According to r²SCAN, AgIr3Ba4 (Pm) has a DOS at the Fermi level of 0.20 per eV per atom.
According to HSE, TiGeO4 (I-4m2) (biaxially strained by -3.6% in the (110) plane, cell otherwise fixed) has a lowest optical-branch frequency at the BZ center (negative for an imaginary mode) of 197.1 1/cm.
According to r2SCAN with spin–orbit coupling, Pt8NiMo2 (C2/m) has a total spin magnetisation (μ₀M_spin) of 0.07 T.
According to r2SCAN+rVV10, ScY3Sb4 (P2/c) has a DOS at the Fermi level of 0.12 per eV per atom.
According to r²SCAN, TaPdAu4 (C2/m) has a Ta 5d projected DOS at the Fermi level (states/eV per Ta atom) of 1.34, a Pd 4d projected DOS at the Fermi level (states/eV per Pd atom) of 0.48 and an Au 5d projected DOS at the Fermi level (states/eV per Au atom) of 0.12.
According to r2SCAN with HSE06 band edges, AlInZnO4 (Cmcm) has a p-type pinning energy E_pin(p) − E_VBM of 1.13 eV and an n-type doping limit (E_CBM − EF) of -0.22 eV.
At the r²SCAN level, ordered In0.5Ga3.5Sn (Cmmm) (remark: elastically unstable) shows a C44 of -1.4 GPa, a C55 of 5.4 GPa and a C66 of 2.3 GPa.
According to r2SCAN+rVV10, ThCeRb2S4 (P2/m) has a maximum ρλ over the transport axes of 118 ×10⁻¹⁶ Ω m².
According to r²SCAN, Fe5B12N12S5 (C2/m) has a calculated smallest direct gap of 0.17 eV.
At the r²SCAN level, ZnNaHP2O7 (P-1) shows a highest polar LO phonon frequency of 2341 1/cm.
According to r2SCAN+D3(BJ)-ATM, PdNa2O2 (Cmc2_1) (remark: doubtful) has a harmonic average of the effective mass of holes over crystal directions of 2.684 mₑ.
At the HSE level, AlLiRb2Cl6 (Fm-3m) shows a length of lattice vector a of 9.927 Å, a density of 2.835 g/cm³ and a ⟨dNN⟩ of 2.601 Å.